crystal & space group & case & lab value & theory & remark & result \\
\hline
monoclinic C$_{14}$H$_{12}$CdN$_4$OS$_2$ & C2/c & - & - & r2SCAN+rVV10 & - & elastic stiffness constant C$_{44}$ 9.6 GPa; elastic stiffness constant C$_{55}$ 12.6 GPa; elastic stiffness constant C$_{66}$ 8.3 GPa; elastic stiffness constant C$_{15}$ 8.0 GPa; elastic stiffness constant C$_{25}$ 2.4 GPa; elastic stiffness constant C$_{35}$ 7.0 GPa \\
Sb & Im-3m & at 1 GPa & Sb (amorphous) at ambient pressure: band gap = 0.1 eV & GW (G0W0 from PBE) & - & computed E$_g$ 0.0 eV \\
monoclinic Al$_4$NP$_2$As & Pm & - & - & GGA-PBEsol & without LO-TO splitting & highest optical phonon frequency at Γ 619 cm-1 \\
tetragonal Nb$_4$SiB & P4/mcc & - & - & r²SCAN & - & electric field gradient (EFG) V$_{zz}$ at niobium nuclei 2.65 ×10²¹ V/m²; η$_Q$(Nb) 0.81; magnitude of the Nb quadrupole coupling constant 20.5 MHz; highest ν$_{NQR}$(Nb) 3.22 MHz; electric field gradient (EFG) V$_{zz}$ at silicon nuclei 4.17 ×10²¹ V/m²; η$_Q$(Si) 0.00 \\
braunite (Mn$_7$SiO$_{12}$) & - & - & - & HSE06+D3 & D3 may have made this false; near a switch in D3 & elastic stiffness constant C$_{33}$ 337 GPa; elastic stiffness constant C$_{44}$ 84.9 GPa; elastic stiffness constant C$_{66}$ 61.9 GPa \\
cubic Ba$_2$FeRuO$_6$ & Fm$\bar{3}$m & - & - & r2SCAN+U & - & largest spin magnetic moment in an atom-centered sphere 3.94 μ_B \\
monoclinic Pd$_2$Ag$_4$Au$_3$ & C2/m & - & - & r²SCAN & - & DOS at the Fermi level (SOC included) 0.28 per eV per atom \\
monoclinic Cs$_4$Pa$_3$Si$_4$O$_{17}$ & C2/m & - & - & r²SCAN & - & heat of formation -3.2 eV atom⁻¹ \\
monoclinic Cs$_6$Au$_2$H$_3$Cl & C2/m & - & - & r2SCAN+rVV10 & - & ΔE$_{hull}$ 26 meV per atom; cohesive energy E$_c$ 2.34 eV atom⁻¹; volumetric mass density 4.86 g/cc; formation energy with SOC -0.607 eV atom⁻¹ \\
face-centered cubic elemental silver & - & substitutional Ge atom, substitution level 1/27 & - & GGA-PBEsol & doubtful & substitutional energy 0.2 eV \\
orthorhombic Ag$_{11}$Sb$_3$ & Amm2 & - & - & r²SCAN & - & DOS at the Fermi level (SOC included) 0.17 per eV per atom \\
monoclinic gallium niobate & C2/m & - & - & HSE06+BSE & - & electron–hole binding energy of the lowest direct excitonic state 1.002 eV; energy of the first bright exciton 4.671 eV; refractive index n at 589 nm with electron-hole interaction 2.154 \\